Ti4C2BiAs in P-6m2, hexagonal by r2SCAN meta-GGA -> bare Drude plasma energy 3.88 eV, lowest unscreened intraband plasma energy over electric-field directions 2.03 eV, ħω of the lowest plasmon 19.49 eV, −ε1/ε2 at 633 nm 0.01, opaque-surface solar absorptance α_sol 43 %, visible light transmittance of a 10 nm film 31 %
MgIr3B in P-62m, hexagonal by r2SCAN meta-GGA -> average volume per atom 13 Å³ per atom
LaGa2Al2 in P4/nmm, tetragonal by r2SCAN meta-GGA -> spectral width of the hyperbolic regime 0.00 eV, absorptive part ε2 of the interband dielectric function averaged from 800 to 2500 nm 51
Sc2Pt2In in P4/mbm by r2SCAN meta-GGA -> second-order elastic constant C11 188 GPa, second-order elastic constant C12 106 GPa, second-order elastic constant C13 99.3 GPa, second-order elastic constant C33 155 GPa, second-order elastic constant C44 48.2 GPa, second-order elastic constant C66 50.8 GPa
InPO4 (011)/K2S3 (010) junction by r²SCAN+rVV10 -> shortest distance across the interface 2.49 Å, interface dipole Δ 1.57 eV
BiCd2SbI4 in R3m, rhombohedral by HSE06 hybrid DFT -> calculated energy gap 1.1 eV
SrAl2SiS6 in C2/c, monoclinic by r²SCAN+rVV10 -> second-order elastic constant C11 43.3 GPa, second-order elastic constant C12 28.0 GPa, second-order elastic constant C13 28.8 GPa, second-order elastic constant C22 38.4 GPa, second-order elastic constant C23 18.0 GPa, second-order elastic constant C33 67.0 GPa
NbCrB3 in Cmcm, orthorhombic by r2SCAN meta-GGA (remark: metallic, and in good metals electrons carry most of the heat) -> K/G 1.11, speed of sound (longitudinal) 9.20 km/s, transverse acoustic velocity 5.88 km/s, Debye velocity 6.46 km/s, Debye characteristic temperature 921 K, minimal lattice thermal conductivity (k_min) 2.7 W/m·K